First-principles data

Crystal, Space group, Theory, Result
CsYO₂, #99, LDA, unit cell volume 80.41 Å³; number of atoms in the cell 4
CdHgS₂, #156, Stillinger-Weber (force field), unit-cell volume 99.94 Å³; number of formula units Z 1
La3CuO5, P1, r2SCAN, unit-cell volume (Z = 2) 319.5 Å³; volume per atom 17.75 Å³
SiSn, #8, PBE, cell volume V 676.2 Å³; number of formula units Z 12
CuClF2, P-1, r2SCAN+rVV10, unit cell volume (Z = 2) 129.8 Å³
MgAg₂Sn₂, #164, r2SCAN, cell volume (Z = 1) 113.9 Å³; volume per atom 22.78 Å³
NbWGe₄, #12, r2SCAN, unit-cell volume (Z = 2) 187.3 Å³
Ga6As, R-3m, PET-OMAD-S (machine-learned potential), "unit cell volume (hexagonal axes, Z = 6) 978.4 Å³"
KYTe₂, #164, PET-OMat-S (machine-learned potential), unit cell volume 146.3 Å³; number of formula units Z 1
ScAlO₃, #15, PBE, unit-cell volume (Z = 4) 194.0 Å³
CsK₂InBr₄, #139, PET-MAD-S 1.6+D3(BJ) (machine-learned potential), unit cell volume (Z = 2) 621.7 Å³; volume per atom 38.86 Å³
PbCrO₄, #141, r2SCAN+rVV10, unit-cell volume (Z = 4) 368.4 Å³
Co₂Pt₆B, #225, r2SCAN, unit cell volume 511.6 Å³; number of atoms in the cell 36
LaCd₄Bi₄, #164, r2SCAN, volume of the conventional unit cell (9 atoms) 309.8 Å³
HfTiAg, #123, r2SCAN, unit cell volume (Z = 2) 112.4 Å³
ScNiB4, Pbam, r2SCAN, unit-cell volume (Z = 4) 209.3 Å³
ZrVS₄, #7, r2SCAN, unit cell volume 229.3 Å³; number of formula units Z 2
Pb₄Cd₂S₃Se₃, #12, MACE-MPA-0 (machine-learned potential), unit-cell volume 636.6 Å³; number of formula units Z 2
RbK₄F₅, #12, PBEsol, unit cell volume (20 atoms) 387.1 Å³
AcWN₃, #160, r2SCAN, volume of the unit cell (hexagonal axes) 204.0 Å³; number of formula units Z 3
cubic perovskite BaRuO₃, #221, PBEsol, cell volume V (Z = 1) 63.08 Å³
Cu2GeO3, Pnma, r2SCAN, volume of the conventional unit cell 270.5 Å³; number of formula units Z 4
Fe₃Si₂, #166, AM05, "cell volume (hexagonal axes, 30 atoms) 360.2 Å³"
BaMn₄O₈, #166, PBEsol, "unit-cell volume (hexagonal axes, Z = 3) 515.4 Å³"
HfZrPdZn, #99, r2SCAN+SOC, volume of the unit cell 72.85 Å³; number of atoms in the cell 4
cubic perovskite BaMoO3, Pm-3m, PBEsol+U, cell volume V 64.46 Å³; number of atoms in the cell 5
Sr₂TiHfO₆, #99, MACE-MPA-0 (machine-learned potential), cell volume 133.8 Å³; number of formula units Z 1; volume per atom 13.38 Å³
CH₂ClI, #33, PET-MAD-S 1.6+D3(BJ) (machine-learned potential), volume of the unit cell 791.1 Å³; number of atoms in the cell 40
ilmenite-type LiNbO₃, #148, HSE06, cell volume (hexagonal axes) 333.6 Å³; number of atoms in the cell 30; volume per atom 11.12 Å³
Ca₂Sn₂AsP, #99, HSE06, unit cell volume 158.8 Å³; number of atoms in the cell 6; volume per atom 26.47 Å³
ScCo4Si, P-6m2, MACE-MPA-0 (machine-learned potential), unit-cell volume 77.89 Å³; number of formula units Z 1
zincblende AlP, #216, r2SCAN, unit cell volume 164.5 Å³; number of atoms in the cell 8